When Rb₃NiO₂ (space group P4₂/mnm, No. 136) (+1.5% axial strain in the [110] direction) is calculated with SevenNet-0 (machine-learned potential), the atomic volume is 25.5 Å³ per atom.
We ran DFT-r2SCAN on Ba₁₄SrPt (space group Amm2, No. 38) and found that its atomic volume is 60.9 Å³ per atom.
We ran DFT-r2SCAN on Ba₄PtAu₂ (space group C2/m, No. 12) and found that its atomic volume is 40.4 Å³ per atom.
When CoNi₂Pt (space group Pmm2, No. 25) is calculated with DFT-r2SCAN, the atomic volume is 12.0 Å³ per atom.
We ran r²SCAN+rVV10 on Ba₃GeP₄ (space group Pnma, No. 62) and found that its atomic volume is 27.9 Å³ per atom.
When AgZnMn4Se8 (space group F-43m) is calculated with DFT-r2SCAN, the atomic volume is 21.9 Å³ per atom.
When HfTiLi2 (space group P4mm) is calculated with DFT-r2SCAN, the atomic volume is 19.8 Å³ per atom.
When Ti₃Ta₂C₄ (space group C2/m, No. 12) is calculated with DFT-r2SCAN, the atomic volume is 11.6 Å³ per atom.
We ran DFT-r2SCAN on VCrSi₄ (space group P2, No. 3) and found that its atomic volume is 12.1 Å³ per atom.
We ran SevenNet-0 (machine-learned potential) on CoPd₃Ni₃ (space group R3m, No. 160) and found that its atomic volume is 13.0 Å³ per atom.
We ran r²SCAN+rVV10 on ordered CuGa₀.₅Al₀.₅Te₂ (space group I4̄, No. 82) and found that its atomic volume is 27.0 Å³ per atom.
We ran r²SCAN+rVV10 on a statistically disordered mixed crystal of CdS₁₋ₓSeₓ (x = 0.886) (space group P6₃mc, No. 186) and found that its atomic volume is 28.0 Å³ per atom.
We ran DFT-r2SCAN on NaBa2Fe2N3 (space group C2/c) and found that its atomic volume is 18.1 Å³ per atom.
We ran PET-OMat-S+D3(BJ) (machine-learned potential) on ordered Rb₀.₅K₀.₅Br (space group Fm3̄m, No. 225) and found that its atomic volume is 32.9 Å³ per atom.
We ran DFT-r2SCAN on ordered Mg₀.₂Zn₀.₈S₀.₆Te₀.₄ (space group Imm2, No. 44) (+2% axial strain in the [100] direction) and found that its atomic volume is 23.9 Å³ per atom.
We ran r²SCAN+rVV10 on RbScTe₂ (space group R3̄m, No. 166) and found that its atomic volume is 33.7 Å³ per atom.